1. ThNb2WO10 (Cmm2), carriers: holes: HSE06 with spin-orbit coupling where it matters, averaged at 300 K, over all directions average hole effective mass (HSE06) 0.82 m0
2. Tb2HfS5 (Pnma): HSE06 hybrid DFT (remark: 4f levels left out) theoretical band-gap energy 1.96 eV
3. tetragonal Ca3Ta2O8 (calcium tantalum oxide) (#88): r2SCAN meta-GGA modulus of elasticity in shear 62.0 GPa, E-modulus 161 GPa, Poisson ratio 0.29, ρ_calc 5.93 g/cc, bulk modulus under hydrostatic loading 130 GPa, universal anisotropy index A^U 0.08
4. monoclinic BiInTe3 (bismuth indium telluride) (#11): r2SCAN+rVV10 E_f -0.23 eV per atom
5. Y2OSe2 (Ibam): r2SCAN meta-GGA number of 4d electrons per yttrium atom in filled states 1.4, centroid of the occupied Y 4d PDOS (E_VBM = 0) -3.08 eV, number of 2p electrons per oxygen atom in filled states 4.9, centroid of the occupied O 2p PDOS (E_VBM = 0) -3.93 eV, number of 4p electrons per selenium atom in filled states 4.7, centroid of the occupied Se 4p PDOS (E_VBM = 0) -2.16 eV
6. Li6Ni2CuN3 (P-31m): r2SCAN meta-GGA (remark: the magnetic order is undecided) largest atomic magnetic moment 0.16 μB, μ_0M 0.04 T, absolute value of the spin polarization at E_F 11 %, lowest energy among non-FM spin configurations, referenced to FM 0.0 meV per magnetic atom
7. orthorhombic V-Ru-Ni-Au compound VRuNiAu (#47), on the lattice of VRuPtAu: DFT-LDA magnetic moment per atom 0.08 μB/atom
8. rhombohedral Al5P4Sb (#160), +1.5% uniaxial strain along [0001]: r2SCAN meta-GGA strain energy 2.329 meV per atom, uniaxial stress (+ tensile, − compressive) 2.211 GPa
9. orthorhombic Y-Ni-Zn compound YNi4Zn (#65): r2SCAN meta-GGA mean Y Bader volume 14.4 Å³, mean Ni Bader volume 13.6 Å³, mean Zn Bader volume 13.5 Å³
10. rhombohedral Mg-Pt-Pd-Ag compound Mg4Pt2PdAg (#166): SOGGA11 E_f -0.67 eV per atom
11. CsRb3Mg2Pb2 (Pm): r2SCAN meta-GGA average electron effective mass 0.13 m0
12. trigonal Hg3Be5S7Se (#156), +0.8% biaxial strain in the (10-10) plane: HSE06 hybrid DFT V/N 18.7 A^3/atom
13. trigonal Ba3Ga3Ge2SbO14 (#150): DFT (PBEsol) lowest Γ-point phonon frequency excluding acoustic modes (imaginary reported as negative) 71.61 cm^-1, average ε_∞ 3.642, isotropically averaged refractive index n(λ → ∞) 1.908, birefringence (n_e − n_o) 0.014
14. tetragonal RbNaHgSnTe4 (#82): DD-RSH-CAM with spin-orbit coupling theoretical bandgap difference (lowest direct − fundamental, DD-RSH-CAM) 0.01 eV
15. KCdCl3 (Pnma): r2SCAN+rVV10 average self-force constant of K 29 N/m, average self-force constant of Cd 93 N/m, average self-force constant of Cl 59 N/m
16. monoclinic Ca-Au-Al compound Ca3Au4Al2 (#12): r2SCAN meta-GGA B_0 67 GPa
17. trigonal Cd6Se5S (#157): DFT-LDA (remark: doubtful: it includes the strain energy of another functional's geometry) energy of mixing ΔE_mix (reference states: CdS and CdSe, both in space group P63mc) 1.516 meV per atom
18. I-43d Y2C3(110) on Pm-3n V3Sn(110): r2SCAN+rVV10 work of separation 4.20 J/m2, shortest film–substrate distance 1.92 angstrom, work function of Y2C3 minus that of V3Sn -1.12 eV
19. rhombohedral CaSc2TiO6 (calcium scandium titanium oxide) (#146), Al_Ti: HSE06 hybrid DFT (remark: further charges may be stable) ε(+1/−1) − E_v 0.91 eV, E_c − ε(+1/−1) 4.30 eV
20. TmAlGe (Cmcm): r2SCAN meta-GGA number of 5d electrons per thulium atom in filled states 2.2, occupied Tm 5d band centre relative to E_F -2.59 eV, number of 3p electrons per aluminum atom in filled states 2.0, occupied Al 3p band centre relative to E_F -4.14 eV, number of 4s electrons per germanium atom in filled states 1.3, occupied Ge 4s band centre relative to E_F -8.90 eV
21. wurtzite aluminium antimonide: r2SCAN meta-GGA ε_∞ (r2SCAN) 10.00 [experimental value: AlSb (cubic, F-43m): electronic permittivity 10.2]
22. triclinic Mn3(PO4)2 (manganese(II) orthophosphate) (#2): r2SCAN+U shifted to the HSE06 gap refractive index (589 nm, 31° from c) 1.70, n(589 nm) at 10° from the b axis 1.73, refractive index at 589 nm in a direction 45° from the a axis 1.73
23. hexagonal Sc3Ni11Si4 (scandium nickel silicide) (#194): r2SCAN meta-GGA hyperbolic bandwidth 0.00 eV, ⟨ε_2^inter⟩ (800–2500 nm) 55
24. tetragonal scheelite bismuth orthovanadate: CAM-B3LYP theoretical direct gap E_g,dir 6.476 eV